DFT results

[r2SCAN+rVV10] KF·2H2O (Pmc21): pressure dependence ∂νi/∂P of the highest-frequency vibration = 4.6 cm-1/GPa, Grueneisen coefficient of the highest-lying vibrational mode = 0.03, γ_min for phonon modes with ω ≥ 50 cm-1 = -1.1, incompressibility = 26 GPa